Calculated properties

Q: What does PBEsol + spin-orbit coupling give for tetragonal Pt5HgP (platinum mercury phosphide) (P4/mmm)?
A: The resistivity temperature coefficient α at 300 K is 0.35 % per K, the ρ(77 K) is 4.3 μΩ-cm, the 8 nm wire resistivity at 300 K along the best of three axes is 40 μΩ-cm, the electronic mean free path λ at T = 300 K weighted by contribution to the current is 9.7 nm, the Drude momentum relaxation time at 300 K is 16 fs and the electronic thermal conductivity from the Wiedemann–Franz law at 300 K is 34 W/(m K).